| compound | space group | functional | result |
|---|---|---|---|
| monoclinic Ba₃Ge₂Bi₃ | C2/m | r2SCAN+rVV10 | density of states at the Fermi level with spin-orbit coupling 0.37 per eV per atom |
| trigonal CsCu₃SSe | P3m1 | HSE06 | elastic tensor component C13 10.13 GPa; elastic tensor component C33 16.36 GPa; elastic tensor component C44 10.05 GPa; VRH Poisson's ratio 0.285; longitudinal sound speed in the polycrystalline material 2.377 km/s; transverse acoustic velocity v_T in polycrystalline form 1.303 km/s |
| cubic KTl₂GaF₆ | Fm3̄m | r2SCAN | m_e* 0.53 m₀ |
| orthorhombic Cd₃PbSe₄ | Pmmm | r2SCAN+SOC | E_form -0.61 eV/atom |